When MgSn2S3 [P-3m1] is calculated with PET-MAD-S 1.6 (machine-learned potential), the lowest optical phonon at the zone centre (negative if imaginary) is 56.02 cm⁻¹.
When LaGaOSe2 [Aem2] is calculated with DFT-r2SCAN, the lowest optical phonon at the zone centre (negative if imaginary) is -117.3 cm⁻¹.